According to r2SCAN, Pd₅Ag₂Zn (I4/mmm) has a Pd-4d N(E_F) per eV per Pd atom of 0.79, an Ag-4d N(E_F) per eV per Ag atom of 0.065 and a Zn-3d N(E_F) per eV per Zn atom of 0.004.
At the HSE06 level, nickel at the aluminum position in amorphous O-Al (40 at.% Al, balance O) (avg. over sites) (remark: this method missed its lab check; a learned potential made the glass; only 3 of 6 sites gave a value; often inside a band) shows a vertical trap level above the valence band edge for q = -1 → -2 of 6.54 eV and an E_C − E_t, vertical transition -1 → -2 of -1.08 eV.
At the r2SCAN level, fergusonite NdNbO₄ (remark: without LO-TO splitting) shows a maximum zone-center phonon frequency (no LO-TO splitting) of 810 1/cm.
According to LDA (VWN), ZrTaSiGe₃ (Pmm2) ((1+1) SL) has a N(E) within ~0.4 eV of E_F of 0.556 states/eV per atom.
At the r2SCAN level, Sc₆Co₂Cu (Immm) shows a magnetic moment per atom of 0.0 Bohr magnetons per atom.
According to r2SCAN+rVV10, Ba2Ag3Sb5 (C2/c) has a maximum ρλ over the transport axes of 63.4 ×10⁻¹⁶ Ω m².
According to HSE06, kyawthuite (SbBiO₄) (C2/c) has a computed direct band gap of 3.817 eV.
According to a hydrogen-like model (on r2SCAN's band mass), aluminum at an interstitial site in ZrSnO₄ (Cmmm) (remark: a hydrogen-like estimate) has a donor ionization energy ΔE_D from the conduction band edge of 0.02 eV.
At the r2SCAN+rVV10 level, Rb2NaP (P63/mmc) shows an E above hull of 0.0 meV per atom, a cohesion energy of 1.96 eV/atom and a ρ_calc of 2.82 g/cm^3.
Experimentally, Fe2O3 (haematite, R-3c) has a formation enthalpy of -824.2 kJ/mol (298.15 K). According to PBEsol, bixbyite-type Fe₂O₃ (remark: doubtful) has a formation enthalpy of -1.2 eV/atom.
At the r2SCAN level, Pt5Ag3 (Cmmm) shows a N(E) within ~0.2 eV of E_F of 0.769 states/eV per atom.
At the r2SCAN+rVV10 level, Cd₈TeS₁₅ (R3) shows a modulus of elasticity in shear of 26 GPa and a Young's modulus of elasticity of 69 GPa.
At the r2SCAN level, InSbSe₄ (P2/m) shows a ¹²¹Sb quadrupole coupling constant of 2.60 mm/s.
At the r2SCAN+rVV10 level, Pd(AsF₆)Cl (P1) shows an E above hull of 91 meV per atom, a cohesion energy of 3.38 eV/atom and a ρ_calc of 4.38 g/cm^3.
According to r2SCAN, LaBS₃ (Pna2₁) has a root-mean-square displacement of La along one axis at 0 K of 0.038 Å, a root-mean-square displacement of B along one axis at 0 K of 0.062 Å and a root-mean-square displacement of S along one axis at 0 K of 0.055 Å.
At the r2SCAN+rVV10 level, Na₃Ba₂SrBiSb₂ (Amm2) shows an electric field gradient V_zz at Sb of 3.30 ×10²¹ V/m², an asymmetry parameter of the electric field gradient at Sb of 0.99, a magnitude of C_Q(Sb) of 43.3 MHz and a max. NQR freq. (Sb) of 11.5 MHz.